First-principles data

Formula & Space group & Functional & Hole transport relaxation time τh [fs] & μh along c (tetragonal, trigonal or hexagonal) [cm2/V·s] & Hole mobility along the highest-mobility axis (full matrix elements) [cm2/V·s] & Thermopower magnitude at a hole density of 10¹⁸ cm⁻³ from the same model [μV K⁻¹] & Hole DOS effective mass from the HSE06 band structure [mₑ] & Basal-plane electron mobility (tetragonal, trigonal or hexagonal crystal) [cm2/V·s] \\
\hline
rhombohedral erbium aluminum borate & R32, No. 155 & PBEsol, with HSE06's band energies & 3 & 0.0 & 0.0 & 830 & 25.46 & 2 \\